Computed values

Crystal  Space group  Method  Result
Mo3WSe8  Pm  HSE06+D3  cell volume V (12 atoms) 242.3 Å³
Ba3Se2Te  P-3m1  DFT (r2SCAN)  unit cell volume 234.0 Å³; number of atoms in the cell 6
ZnCu3  Fm-3m, cubic  DFT (r2SCAN)  cell volume V 190.7 Å³; number of formula units Z 4; volume per atom 11.92 Å³
C15 CaPd2  Fd-3m  DFT (r2SCAN)  unit-cell volume 451.0 Å³; number of atoms in the cell 24